DFT results

compound & symmetry & method & result \\
\hline
orthorhombic TaNiAs$_2$ & Pnma & r²SCAN & crystal density 10.53 g/cm^3; cohesive energy (E$_{coh}$) 5.04 eV/atom; density of states at the Fermi level 0.33 per eV per atom \\
orthorhombic Sc$_7$Pt$_2$Te$_2$ & Imm2 & r²SCAN & crystal density 6.45 g/cm^3; formation energy with respect to competing phases 0 meV/atom; cohesive energy (E$_{coh}$) 5.08 eV/atom; density of states at the Fermi level 0.74 per eV per atom \\
monoclinic LiMn(CO$_3$)$_2$ & P2/c & r²SCAN+U & crystal density 3.25 g/cm^3; formation energy with respect to competing phases 7 meV/atom \\
hexagonal LaIrSn & P$\bar{6}$2m & r²SCAN & crystal density 10.80 g/cm^3; formation energy with respect to competing phases -57 meV/atom; density of states at the Fermi level 0.68 per eV per atom \\
trigonal Co$_2$Ag$_{15}$O$_3$ & P$\bar{3}$m1 & r²SCAN & crystal density 9.78 g/cm^3; formation energy with respect to competing phases 68 meV/atom; cohesive energy (E$_{coh}$) 3.32 eV/atom; density of states at the Fermi level 0.27 per eV per atom \\
cubic KRuO$_3$ & Pm$\bar{3}$m & r²SCAN & crystal density 5.35 g/cm^3; formation energy with respect to competing phases 50 meV/atom; cohesive energy (E$_{coh}$) 4.50 eV/atom \\
cubic LiTbMg$_4$ & F$\bar{4}$3m & r²SCAN & crystal density 2.91 g/cm^3; formation energy with respect to competing phases 110 meV/atom; density of states at the Fermi level 0.82 per eV per atom \\
tetragonal SrAlBO$_4$ & I$\bar{4}$ & r²SCAN & crystal density 3.68 g/cm^3; cohesive energy (E$_{coh}$) 6.26 eV/atom \\